Computed values

1. monoclinic Ba₂H₄O (P2₁/m, no. 11): r2SCAN+rVV10 unit cell volume 220.1 Å³, number of formula units Z 2, volume per atom 15.72 Å³
2. Bi7CoSb24Se48 (P1): r2SCAN+rVV10 unit cell volume 2265 Å³, number of atoms in the cell 80, volume per atom 28.31 Å³
3. hexagonal Ta-W-Ir compound TaWIr₆ (P-6m2, no. 187): DFT (r2SCAN) unit cell volume (8 atoms) 117.6 Å³
4. hexagonal Ba₄Ge₃S₉Cl₂ (P6₃, no. 173): vdW-DF-cx unit cell volume (36 atoms) 982.8 Å³, volume per atom 27.30 Å³
5. tetragonal cobalt iodide (CoI₂) (I-4, no. 82): r2SCAN+U unit cell volume 1712 Å³, number of formula units Z 10
6. Ca4PCl5 (C2/m): DFT (LDA) unit cell volume 504.6 Å³, number of atoms in the cell 20, volume per atom 25.23 Å³
7. orthorhombic Ag-Al compound Ag₃Al₅ (Pmmm, no. 47): AM05 unit cell volume 131.3 Å³, number of formula units Z 1
8. triclinic Zr-V-Co-Cu compound Zr₂VCo₂Cu (P1, no. 1): DFT-PBEsol unit cell volume (12 atoms) 170.3 Å³
9. rhombohedral palladium sulfide (Pd₂S₃) (R-3, no. 148): MS-PBEl unit cell volume (hexagonal axes, 30 atoms) 563.7 Å³, volume per atom 18.79 Å³
10. cubic magnesium hydride (MgH₂) (Pa-3, no. 205): PET-OMAD-S (machine-learned potential) unit cell volume (Z = 4) 109.7 Å³
11. monoclinic magnesium zinc cadmium sulfide (Mg₄ZnCdS₆) (C2/m, no. 12): PET-OMAD-S (machine-learned potential) unit cell volume 421.0 Å³, number of formula units Z 2
12. CoZnSi2As2 (R3m): DFT-PBEsol unit cell volume (hexagonal axes, 18 atoms) 287.3 Å³
13. rhombohedral SiGe₃ (R3m, no. 160): rev-vdW-DF2 unit cell volume (hexagonal axes) 552.4 Å³, number of formula units Z 6
14. tetragonal scandium titanium arsenide (ScTiAs) (P4/nmm, no. 129): DFT (r2SCAN) unit cell volume (Z = 2) 107.1 Å³
15. cubic CsGeI₃: PET-OMAD-S (machine-learned potential) unit cell volume 198.3 Å³, number of formula units Z 1, volume per atom 39.66 Å³
16. trigonal Mn₃Hg₃Se₄Te₂ (P3m1, no. 156): MACE-MPA-0 (machine-learned potential) (remark: not the ground state) unit cell volume (12 atoms) 370.4 Å³
17. monoclinic barium molybdenum oxide (BaMoO₄) (P2₁/m, no. 11): DFT (r2SCAN) unit cell volume (12 atoms) 207.0 Å³, volume per atom 17.25 Å³
18. hexagonal iron scandium oxide (FeScO₃) (P6₃/mmc, no. 194): r2SCAN+U unit cell volume (10 atoms) 112.9 Å³
19. tetragonal cesium potassium palladium hydride (CsK₂PdH₃) (P4/mmm, no. 123): DFT (r2SCAN) unit cell volume (7 atoms) 161.6 Å³
20. monoclinic calcium gadolinium titanium oxide (Ca₃GdTi₄O₁₂) (Pm, no. 6): r2SCAN+U unit cell volume (Z = 1) 226.2 Å³
21. Tl4CdI6 (P4/mnc): DFT-PBEsol unit cell volume 778.6 Å³, number of atoms in the cell 22
22. rhombohedral Al₇PAs₆ (R3m, no. 160): DFT-PBEsol unit cell volume (hexagonal axes) 947.4 Å³, number of formula units Z 3
23. B1 ScSb: r2SCAN+rVV10 unit cell volume (8 atoms) 201.2 Å³
24. Zn3Te2Se (Immm): DFT (r2SCAN) unit cell volume (Z = 2) 263.8 Å³
25. tetragonal platinum cobalt silicide (PtCoSi₄) (P4/mmm, no. 123): DFT-PBE unit cell volume (6 atoms) 86.76 Å³, volume per atom 14.46 Å³
26. hexagonal lanthanum zinc lead silicide (LaZn₃PbSi) (P6₃/mmc, no. 194): DFT (r2SCAN) unit cell volume 253.4 Å³, number of atoms in the cell 12
27. Ti8Sn2Te (C2/m): DFT (r2SCAN) unit cell volume (22 atoms) 402.4 Å³
28. Zn3Hg2Se2Te3 (Cm): DFT-PBEsol unit cell volume 563.7 Å³, number of formula units Z 2, volume per atom 28.18 Å³
29. monoclinic magnesium tin selenide (MgSn₄Se₅) (C2/m, no. 12): SevenNet-l3i5 (machine-learned potential) unit cell volume (Z = 2) 533.4 Å³
30. rhombohedral lithium mercury phosphide (Li₄HgP₂) (R3m, no. 160): DFT (r2SCAN) unit cell volume (hexagonal axes, Z = 3) 327.0 Å³
31. NaAl2B4 (Immm): DFT-PBEsol unit cell volume 139.7 Å³, number of formula units Z 2, volume per atom 9.980 Å³
32. orthorhombic Li₂GeO₃ (Cmc2₁, no. 36): DFT-PBE unit cell volume 264.2 Å³, number of formula units Z 4, volume per atom 11.01 Å³